DFT results

NbVO4 (P2/c) by r2SCAN+U and HSE06 -> centre of the most intense infrared absorption band 305 cm^-1, intensity of the strongest infrared line 1808 km/mol, total infrared intensity 9418 km/mol, highest LO frequency of the IR-active modes 847 cm^-1
GaAl3Sb4 (P-43m) by r2SCAN+rVV10 and r2SCAN -> centre of the most intense infrared absorption band 313 cm^-1, intensity of the strongest infrared line 988 km/mol, total infrared intensity 1495 km/mol, highest LO frequency of the IR-active modes 341 cm^-1
RbVCl3 (P6_3/mmc) by r2SCAN+U+rVV10 and HSE06 -> centre of the most intense infrared absorption band 258 cm^-1, intensity of the strongest infrared line 176 km/mol, total infrared intensity 453 km/mol, highest LO frequency of the IR-active modes 331 cm^-1
Sr2GaTaO6 (I4/m) by r2SCAN -> centre of the most intense infrared absorption band 241 cm^-1, intensity of the strongest infrared line 3290 km/mol, total infrared intensity 10307 km/mol, highest LO frequency of the IR-active modes 754 cm^-1
Sr2Zn3O5 (Immm) by r2SCAN -> centre of the most intense infrared absorption band 196 cm^-1, intensity of the strongest infrared line 1667 km/mol, total infrared intensity 5889 km/mol, highest LO frequency of the IR-active modes 648 cm^-1
InSiSe3 (P-31m) by r2SCAN+rVV10 and r2SCAN -> centre of the most intense infrared absorption band 416 cm^-1, intensity of the strongest infrared line 629 km/mol, total infrared intensity 1215 km/mol, highest LO frequency of the IR-active modes 434 cm^-1
La4MnOSe6 (P6_3mc) by r2SCAN and HSE06 -> centre of the most intense infrared absorption band 339 cm^-1, intensity of the strongest infrared line 1415 km/mol, total infrared intensity 5908 km/mol, highest LO frequency of the IR-active modes 369 cm^-1
Bi2CuO4 (P4/ncc) by PBEsol+U -> centre of the most intense infrared absorption band 447 cm^-1, intensity of the strongest infrared line 2014 km/mol, total infrared intensity 5639 km/mol, highest LO frequency of the IR-active modes 547 cm^-1